Within r²SCAN+U, SrCa₃Mn₄O₁₂ (#6) is found to have an elastic constant C11 of 334 GPa, an elastic constant C12 of 133 GPa, an elastic constant C13 of 120 GPa, an elastic constant C22 of 336 GPa, an elastic constant C23 of 111 GPa and an elastic constant C33 of 325 GPa. Within r²SCAN+rVV10, La₆P₂OSe₃ (#12) is found to have an elastic constant C44 of 77.3 GPa, an elastic constant C55 of 39.9 GPa, an elastic constant C66 of 32.8 GPa, an elastic constant C15 of 20.8 GPa, an elastic constant C25 of -12.6 GPa and an elastic constant C35 of -10.4 GPa.